First-principles data

| Crystal | Space group | System | Method | Result |
|---|---|---|---|---|
| USbAsO6 | - | isolated sheet, isotropic in-plane strain of +3% | DFT-HSE06 | calculated electronic band gap 3.69 eV |
| CdIn2SnP4 | I-4 | - | DFT-r2SCAN | average volume per atom 25.6 Å^3/atom |
| Ba8Pt3Au2 | C2/m | - | DFT-r2SCAN | average volume per atom 42.9 Å^3/atom |
| LaPd | Cmcm | neutral vacant Pd site (Va_Pd) | DFT-r2SCAN | change in net spin moment caused by a single vacancy 0.00 μ_B |